Simulation summary

With r2SCAN, we obtain for A15 RhV$_{3}$ a Fermi-level DOS projected onto V 3d orbitals (per eV per V atom) of 0.53 and a Fermi-level DOS projected onto Rh 4d orbitals (per eV per Rh atom) of 0.23.

With r²SCAN+U, we obtain for Mo6O11 in P-1 a Fermi-level DOS projected onto Mo 4d orbitals (per eV per Mo atom) of 0.11 and a Fermi-level DOS projected onto O 2p orbitals (per eV per O atom) of 0.043.

With r²SCAN+rVV10, we obtain for Tb4SiBr6 in Pbam a Fermi-level DOS projected onto Tb 5d orbitals (per eV per Tb atom) of 0.70, a Fermi-level DOS projected onto Si 3p orbitals (per eV per Si atom) of 0.054 and a Fermi-level DOS projected onto Br 4p orbitals (per eV per Br atom) of 0.038.

With r2SCAN, we obtain for Ga$_{12}$Ni$_{2}$Mg$_{5}$ in Cmmm a Fermi-level DOS projected onto Ni 3d orbitals (per eV per Ni atom) of 0.43, a Fermi-level DOS projected onto Ga 4s orbitals (per eV per Ga atom) of 0.074 and a Fermi-level DOS projected onto Ga 4p orbitals (per eV per Ga atom) of 0.27.

Calculations on Ba2Ge3 in Cmcm with r2SCAN yield a Fermi-level DOS projected onto Ba 5d orbitals (per eV per Ba atom) of 0.43, a Fermi-level DOS projected onto Ge 4s orbitals (per eV per Ge atom) of 0.15 and a Fermi-level DOS projected onto Ge 4p orbitals (per eV per Ge atom) of 0.44.

With r2SCAN, we obtain for Zn$_{4}$PdNi$_{3}$ in R$\bar{3}$m a Fermi-level DOS projected onto Ni 3d orbitals (per eV per Ni atom) of 0.70, a Fermi-level DOS projected onto Pd 4d orbitals (per eV per Pd atom) of 0.25 and a Fermi-level DOS projected onto Zn 3d orbitals (per eV per Zn atom) of 0.009.

Calculations on AuAg$_{3}$La$_{4}$ in Pm with r2SCAN yield a Fermi-level DOS projected onto La 5d orbitals (per eV per La atom) of 0.91, a Fermi-level DOS projected onto La 4f orbitals (per eV per La atom) of 0.10, a Fermi-level DOS projected onto Ag 4d orbitals (per eV per Ag atom) of 0.035 and a Fermi-level DOS projected onto Au 5d orbitals (per eV per Au atom) of 0.052.

Calculations on InPt$_{6}$Mo in P4/mmm with r2SCAN yield a Fermi-level DOS projected onto Mo 4d orbitals (per eV per Mo atom) of 1.28, a Fermi-level DOS projected onto Pt 5d orbitals (per eV per Pt atom) of 0.44, a Fermi-level DOS projected onto In 5s orbitals (per eV per In atom) of 0.015 and a Fermi-level DOS projected onto In 5p orbitals (per eV per In atom) of 0.21.

Calculations on Al$_{3}$Rh$_{2}$FeTi$_{3}$ in P$\bar{6}$2m with r2SCAN yield a Fermi-level DOS projected onto Ti 3d orbitals (per eV per Ti atom) of 0.57, a Fermi-level DOS projected onto Fe 3d orbitals (per eV per Fe atom) of 0.28, a Fermi-level DOS projected onto Rh 4d orbitals (per eV per Rh atom) of 0.32 and a Fermi-level DOS projected onto Al 3p orbitals (per eV per Al atom) of 0.19.

With r2SCAN, we obtain for RhGeRuO$_{6}$ in P4$_{2}$nm a Fermi-level DOS projected onto Rh 4d orbitals (per eV per Rh atom) of 0.53, a Fermi-level DOS projected onto Ge 4s orbitals (per eV per Ge atom) of 0.002, a Fermi-level DOS projected onto Ge 4p orbitals (per eV per Ge atom) of 0.011, a Fermi-level DOS projected onto Ru 4d orbitals (per eV per Ru atom) of 0.33 and a Fermi-level DOS projected onto O 2p orbitals (per eV per O atom) of 0.12.

With r2SCAN, we obtain for Ni$_{4}$SrSbAs$_{2}$ in P4/mmm a Fermi-level DOS projected onto Sr 4d orbitals (per eV per Sr atom) of 0.28, a Fermi-level DOS projected onto Ni 3d orbitals (per eV per Ni atom) of 0.83, a Fermi-level DOS projected onto Sb 5s orbitals (per eV per Sb atom) of 0.067, a Fermi-level DOS projected onto Sb 5p orbitals (per eV per Sb atom) of 0.38, a Fermi-level DOS projected onto As 4s orbitals (per eV per As atom) of 0.023 and a Fermi-level DOS projected onto As 4p orbitals (per eV per As atom) of 0.58.

With r2SCAN, we obtain for ordered YGe$_{0.5}$Si$_{0.5}$ in P2$_{1}$/m a Fermi-level DOS projected onto Y 4d orbitals (per eV per Y atom) of 0.69, a Fermi-level DOS projected onto Ge 4s orbitals (per eV per Ge atom) of 0.005, a Fermi-level DOS projected onto Ge 4p orbitals (per eV per Ge atom) of 0.17 and a Fermi-level DOS projected onto Si 3p orbitals (per eV per Si atom) of 0.17.

With r2SCAN, we obtain for Ti5Ge2Sb in I4/mcm a Fermi-level DOS projected onto Ti 3d orbitals (per eV per Ti atom) of 1.31, a Fermi-level DOS projected onto Ge 4s orbitals (per eV per Ge atom) of 0.009, a Fermi-level DOS projected onto Ge 4p orbitals (per eV per Ge atom) of 0.13, a Fermi-level DOS projected onto Sb 5s orbitals (per eV per Sb atom) of 0.014 and a Fermi-level DOS projected onto Sb 5p orbitals (per eV per Sb atom) of 0.067.

With r2SCAN, we obtain for Ce3RuSn6 in Cmcm a Fermi-level DOS projected onto Ce 5d orbitals (per eV per Ce atom) of 0.49, a Fermi-level DOS projected onto Ce 4f orbitals (per eV per Ce atom) of 0.60, a Fermi-level DOS projected onto Ru 4d orbitals (per eV per Ru atom) of 0.85, a Fermi-level DOS projected onto Sn 5s orbitals (per eV per Sn atom) of 0.038 and a Fermi-level DOS projected onto Sn 5p orbitals (per eV per Sn atom) of 0.28.

With r2SCAN, we obtain for Sr2AuN in Cmcm a Fermi-level DOS projected onto Sr 4d orbitals (per eV per Sr atom) of 0.043, a Fermi-level DOS projected onto Au 5d orbitals (per eV per Au atom) of 0.005 and a Fermi-level DOS projected onto N 2p orbitals (per eV per N atom) of 0.15.

Calculations on Cu$_{4}$MnDyP$_{3}$ in Pnma with r2SCAN yield a Fermi-level DOS projected onto Dy 5d orbitals (per eV per Dy atom) of 0.089, a Fermi-level DOS projected onto Mn 3d orbitals (per eV per Mn atom) of 0.062, a Fermi-level DOS projected onto Cu 3d orbitals (per eV per Cu atom) of 0.019 and a Fermi-level DOS projected onto P 3p orbitals (per eV per P atom) of 0.051.